crystal  space group  system  functional  remark  result
AgO4PZn  P21/c  aluminum dopant on a zinc site (AlZn)  HSE06  further charges may be stable  transition level above valence band (+1/0) 3.45 eV; transition level below conduction band (+1/0) 0.14 eV
AgAsCuO4  I-4  -  MGGAC  -  largest spin moment on one atom 0.704 μB
Sc8Y  I4/mmm  -  r²SCAN  -  states at the Fermi level 0.96 per eV per atom
O6SbTlW  Ima2  -  r²SCAN  -  energy above hull 0.0 meV/atom; cohesive energy 5.13 eV/atom; density 7.35 g/cm³; formation energy with spin-orbit coupling -1.803 eV/atom
Mn4Zn9  I-43m  -  r²SCAN  -  bulk modulus 86 GPa
La2B3Cl  P-6m2  -  r²SCAN  -  wavelength (dip in reflectance) 500 nm; reflectance (dip in reflectance) 36 %
BaO6WZr  P-31c  migration of the barium interstitial, ion charge: 2, path: the easiest that leads in all three directions  r2SCAN on a learned potential's paths  -  migration barrier in all three directions 3.53 eV
Ge2O6Ti (1 1 -1)  C2/c  terminated by O over Ge  r²SCAN  -  filled surface states above valence top 0.36 eV; tensile surface stress averaged over directions 0.1 N/m
CaReO3  Imm2  -  r²SCAN  -  mean electron effective mass 0.95 m_e
chalcopyrite As2BeGe  -  300 K  r²SCAN  -  lattice thermal conductivity within one 100 nm grain (a) 14 W/(m K); lattice thermal conductivity within one 100 nm grain (b) 14 W/(m K); lattice thermal conductivity within one 100 nm grain (c) 13 W/(m K)
Se4SnSr2  P21/m  -  r2SCAN+rVV10  -  electrons per atom (filled shells, Sn 5s) 1.2; band centre from the valence band top (filled shells, Sn 5s) -8.27 eV; electrons per atom (filled shells, Sn 5p) 2.2; electrons per atom (filled shells, Se 4p) 5.0; band centre from the valence band top (filled shells, Se 4p) -1.92 eV
amorphous SiO2/largely crystalline HfO2 with an oxide layer of 50% Cs and 50% Te  -  -  r2SCAN with HSE06's opening  a learned potential made the glass  calculated slab gap 3.993 eV
Li2BaIn2Sn2  R-3m  -  r²SCAN  -  nearest neighbours (Li–In) 2.92 Å; nearest neighbours (In–Sn) 2.95 Å; nearest neighbours (Ba–Sn) 3.55 Å
AgGa8Pd2  C2/m  -  r²SCAN  -  permittivity at 633 nm (ε1) -18; permittivity at 633 nm (ε2) 31
chalcopyrite As2MgSi  -  -  r²SCAN  -  gap slope with pressure -42.3 meV/GPa; calculated gap slope with log volume 2.76 eV; calculated least direct gap slope with log volume 2.76 eV; hydrostatic bulk modulus 65.2 GPa
I4InLi  P21/c  -  r2SCAN+rVV10  -  calculated least direct gap 2.63 eV
BaPt2Sb2  C2/m  -  r²SCAN  -  electrons per atom (filled shells, Sb 5p) 3.6; band centre from the Fermi level (filled shells, Sb 5p) -3.68 eV
Al4As4CdSe  R3m  300 K  r²SCAN  -  frequency below which heat is carried in 100 nm grains (50%) 94 cm-1; frequency below which heat is carried in 100 nm grains (90%) 148 cm-1
Nb6Ni7  -  (10-11)-oriented film, thickness of about 8 Å, with substitution of the outermost Nb by Zr  HSE06  -  work function 3.8 eV
α-O7P2Sn2  -  -  r2SCAN shifted to the HSE06 gap  -  onset of direct absorption at 1 per μm 4.58 eV; calculated onset above band gap 0.11 eV; onset of direct absorption at 10 per μm 4.93 eV; direct absorption at 589 nm 0.00 per μm; efficiency of an ideal solar cell 0.5 μm thick by direct absorption 0.0 %
CaGeSe2  Pm  -  r2SCAN + SOC  The undoped crystal's own electrons and holes change the coefficient by 10 μV/K or more up to 10¹⁸ per cm³ at 900 K, and the second set's often at heavier doping and lower temperature too. Those values hang on the gap, and on giving electrons and holes the same relaxation time. r2SCAN usually makes a gap too narrow. HSE06 gives these bands a gap of 1.05 eV  undoped conductivity over relaxation time (600 K) 0.00082 ×10¹⁸ per Ω m s; undoped conductivity over relaxation time (900 K) 0.028 ×10¹⁸ per Ω m s
AuNi2Se3  P-3m1  -  r²SCAN  -  colour CIELAB (L*) 81; colour CIELAB (a*) 1; colour CIELAB (b*) 3; colour CIELAB (C*) 3
Bi2La5O6  I4/mmm  -  r²SCAN  -  bulk modulus 53 GPa
brownmillerite In2O5Sr2  Ima2  uniaxial [001] strain of -1%  PBEsol  -  calculated smallest direct gap 0.960 eV